Computed values

1. V3Pt (Pm-3m), treated as non-magnetic: r²SCAN density 10.46 g/cm3, cohesive energy per atom 5.19 eV per atom, DOS at the Fermi level 1.622 per eV per atom
2. Th2Ga (I4/mcm): r²SCAN density 10.65 g/cm3, formation energy ΔEcp relative to the most competing phases -9 meV per atom, cohesive energy per atom 5.32 eV per atom, DOS at the Fermi level 0.88 per eV per atom
3. antifluorite potassium selenide: GGA-PBEsol (remark: doubtful) harmonic average of the effective mass of holes over crystal directions 2.829 m0
4. Ag2PdCl6 (P312): r²SCAN formation energy -0.59 eV per atom
5. NiThO3 (Pm-3m): r2SCAN+U density 9.93 g/cm3, formation energy ΔEcp relative to the most competing phases 435 meV per atom
6. ScTiReC3 (P-6m2): r²SCAN volume per atom 10.6 Å^3/atom
7. rutile hafnium oxide, +3.6% (001) biaxial strain, out-of-plane dimension fixed: GGA-PBE static dielectric constant ε0 51.5 [expt.: HfO2 (phase not stated): static permittivity 25 (gate dielectric)]
8. HfSeI (P42/mmc): r2SCAN+rVV10 energy width of the hyperbolic regime 1.16 eV, chroma C* 6, L* colour parameter 60, a* -2, b* value -6, minimum plasma energy over polarizations 1.06 eV